DFT results

Rb2NaAsCl6 (Fm-3m) was studied in r²SCAN, where its onset of strong absorption (10 per μm) equals 3.682 eV, its reflectance at 589 nm equals 10.99 %, its refractive index at 589 nm equals 1.992, its extinction coefficient at 589 nm equals 0.000, its refractive index at 193 nm equals 1.563 and its extinction coefficient at 193 nm equals 1.083.
Within HSE06, Ge2 N4 Si1 (#122) (under uniaxial strain of +2% in the [001] direction, other dimensions fixed) is found to have an onset of strong absorption (10 per μm) of 5.798 eV, a reflectance at 589 nm of 13.02 %, a refractive index at 589 nm of 2.129, an extinction coefficient at 589 nm of 0.000, a refractive index at 193 nm of 2.685 and an extinction coefficient at 193 nm of 0.293.
Within HSE06, C1 N2 Zn1 (#166) is found to have an onset of strong absorption (10 per μm) of 5.410 eV, a reflectance at 589 nm of 13.16 %, a refractive index at 589 nm of 2.139, an extinction coefficient at 589 nm of 0.000, a refractive index at 193 nm of 2.496 and an extinction coefficient at 193 nm of 1.639.
CaBi2GeO6 (R3) (on the lattice of CaBi2NbO6) was studied in PBEsol, where its onset of strong absorption (10 per μm) equals 2.900 eV, its reflectance at 589 nm equals 22.34 %, its refractive index at 589 nm equals 2.793, its extinction coefficient at 589 nm equals 0.000, its refractive index at 193 nm equals 1.554 and its extinction coefficient at 193 nm equals 1.613.
LuInC3N6 (R3) was studied in PBEsol, where its onset of strong absorption (10 per μm) equals 3.307 eV, its reflectance at 589 nm equals 15.25 %, its refractive index at 589 nm equals 2.281, its extinction coefficient at 589 nm equals 0.000, its refractive index at 193 nm equals 1.831 and its extinction coefficient at 193 nm equals 1.235.
Within r²SCAN, Ge1 K2 Pb1 S4 Sn1 (#8) (with the lattice vectors of K<sub>2</sub>PbSnGeSe<sub>4</sub>) is found to have an onset of strong absorption (10 per μm) of 1.694 eV, a reflectance at 589 nm of 26.03 %, a refractive index at 589 nm of 2.862, an extinction coefficient at 589 nm of 0.750, a refractive index at 193 nm of 1.223 and an extinction coefficient at 193 nm of 1.733.
Cu2GeSSe2 (Cmc21) was studied in r²SCAN, where its onset of strong absorption (10 per μm) equals 1.104 eV, its reflectance at 589 nm equals 34.28 %, its refractive index at 589 nm equals 3.195, its extinction coefficient at 589 nm equals 1.359, its refractive index at 193 nm equals 2.215 and its extinction coefficient at 193 nm equals 1.581.
Within PBEsol, SrBiO3 (P21/c) (+1.5% biaxial strain in the (010) plane) is found to have an onset of strong absorption (10 per μm) of 1.071 eV, a reflectance at 589 nm of 14.78 %, a refractive index at 589 nm of 2.196, an extinction coefficient at 589 nm of 0.305, a refractive index at 193 nm of 1.686 and an extinction coefficient at 193 nm of 1.452.
Within rev-vdW-DF2, Cu1 F3 (#12) (shear strain of +3% between the [010] and [001] directions) is found to have an onset of strong absorption (10 per μm) of 1.630 eV, a reflectance at 589 nm of 23.70 %, a refractive index at 589 nm of 2.598, an extinction coefficient at 589 nm of 0.821, a refractive index at 193 nm of 1.045 and an extinction coefficient at 193 nm of 0.000.
Ag1 La1 O3 (#40) was studied in TASK, where its onset of strong absorption (10 per μm) equals 2.088 eV, its reflectance at 589 nm equals 28.75 %, its refractive index at 589 nm equals 3.224, its extinction coefficient at 589 nm equals 0.506, its refractive index at 193 nm equals 1.983 and its extinction coefficient at 193 nm equals 0.359.
Bi6 O8 Te1 (#148) was studied in r²SCAN, where its onset of strong absorption (10 per μm) equals 2.544 eV, its reflectance at 589 nm equals 24.86 %, its refractive index at 589 nm equals 2.989, its extinction coefficient at 589 nm equals 0.001, its refractive index at 193 nm equals 1.649 and its extinction coefficient at 193 nm equals 1.354.
Within r²SCAN, Al1 O2 S1 Y1 (#99) (-3.6% biaxial (001) strain at constant perpendicular cell length) is found to have an onset of strong absorption (10 per μm) of 4.855 eV, a reflectance at 589 nm of 13.84 %, a refractive index at 589 nm of 2.185, an extinction coefficient at 589 nm of 0.000, a refractive index at 193 nm of 2.822 and an extinction coefficient at 193 nm of 0.854.
Within mBJ, Cd1 F6 Zr1 (#67) is found to have an onset of strong absorption (10 per μm) of 7.804 eV, a reflectance at 589 nm of 3.962 %, a refractive index at 589 nm of 1.497, an extinction coefficient at 589 nm of 0.000, a refractive index at 193 nm of 1.675 and an extinction coefficient at 193 nm of 0.000.
As1 H1 Sr1 (#160) (+1.5% biaxial (0001) strain at constant perpendicular cell length) was studied in PBEsol, where its onset of strong absorption (10 per μm) equals 1.719 eV, its reflectance at 589 nm equals 33.49 %, its refractive index at 589 nm equals 3.489, its extinction coefficient at 589 nm equals 0.912, its refractive index at 193 nm equals 1.619 and its extinction coefficient at 193 nm equals 1.957.
When MgGeO3 (phase not stated) is measured, the refractive index is 1.759 (at 589 nm, greatest principal value). Within GW (G0W0 from r²SCAN), orthorhombic perovskite MgGeO<sub>3</sub> is found to have an onset of strong absorption (10 per μm) of 6.366 eV, a reflectance at 589 nm of 8.255 %, a refractive index at 589 nm of 1.806, an extinction coefficient at 589 nm of 0.000, a refractive index at 193 nm of 2.114 and an extinction coefficient at 193 nm of 0.164.
Within PBEsol, Bi1 O4 Sc1 (#65) (remark: doubtful: two programs disagree under PBEsol) is found to have an onset of strong absorption (10 per μm) of 2.160 eV and an extinction coefficient at 193 nm of 1.477.
Cl6 In1 Na1 Rb2 (#225) was studied in PBEsol, where its onset of strong absorption (10 per μm) equals 4.506 eV, its reflectance at 589 nm equals 8.542 %, its refractive index at 589 nm equals 1.826, its extinction coefficient at 589 nm equals 0.000, its refractive index at 193 nm equals 2.603 and its extinction coefficient at 193 nm equals 0.444.
Within DD-RSH-CAM, HgBrI (Cmc21) (at 1 GPa) is found to have an onset of strong absorption (10 per μm) of 4.222 eV, a reflectance at 589 nm of 14.44 %, a refractive index at 589 nm of 2.226, an extinction coefficient at 589 nm of 0.000, a refractive index at 193 nm of 2.848 and an extinction coefficient at 193 nm of 0.943.
Within r²SCAN, Al1 In1 N4 Sc2 (#6) is found to have an onset of strong absorption (10 per μm) of 3.756 eV, a reflectance at 589 nm of 19.61 %, a refractive index at 589 nm of 2.589, an extinction coefficient at 589 nm of 0.000, a refractive index at 193 nm of 2.315 and an extinction coefficient at 193 nm of 1.799.
Al1 Ga4 In1 Sb6 (#25) was studied in HSE06, where its onset of strong absorption (10 per μm) equals 1.951 eV, its reflectance at 589 nm equals 38.16 %, its refractive index at 589 nm equals 4.132, its extinction coefficient at 589 nm equals 0.624, its refractive index at 193 nm equals 1.101 and its extinction coefficient at 193 nm equals 2.399.
Y2ScAlO6 (R-3) was studied in GW (G0W0 from HSE06), where its onset of strong absorption (10 per μm) equals 7.558 eV, its reflectance at 589 nm equals 10.06 %, its refractive index at 589 nm equals 1.929, its extinction coefficient at 589 nm equals 0.000, its refractive index at 193 nm equals 2.278 and its extinction coefficient at 193 nm equals 0.000.